Within r²SCAN, HfTa2TiO8 in P2/m, no. 10 (under an applied pressure of 2.5 GPa) is found to have a lattice constant a of 4.772 angstrom, a lattice parameter b of 3.089 angstrom, a unit-cell parameter c of 9.489 angstrom, a density of 8.504 g/cm^3, an average nearest-neighbour interatomic distance of 2.001 angstrom and a distance from hafnium to the closest atom in its first coordination shell of 2.052 angstrom. Within HSE, K2CoF2Br2 in C2/m, no. 12 is found to have a lattice constant a of 12.76 angstrom, a unit-cell parameter c of 7.450 angstrom, a density of 3.404 g/cm^3, an average nearest-neighbour interatomic distance of 2.345 angstrom and a conventional unit cell angle β of 121.4 deg. Within r²SCAN, Pb substituting for Na (site 1 of 2) in Na2LiIrCl6 in R3 (1 in 8) is found to have a lattice constant a of 6.482 angstrom, a unit-cell parameter c of 20.00 angstrom, a mean distance between the dopant and its 6 nearest neighbours of 2.902 angstrom and a change in average atomic volume of 2.333 %. W3MoO12 in Pmm2, no. 25 (-0.5% equibiaxial strain in (010)) was studied in r²SCAN, where its lattice constant a equals 5.284 angstrom, its lattice parameter b equals 10.67 angstrom, its unit-cell parameter c equals 3.959 angstrom, its density equals 6.245 g/cm^3, its average nearest-neighbour interatomic distance equals 1.820 angstrom and its distance from molybdenum to the closest atom in its first coordination shell equals 1.709 angstrom.